With PBEsol, we obtain for HgCu2SiTe3S [Pc] a unit cell volume (16 atoms) of 400.9 Å³.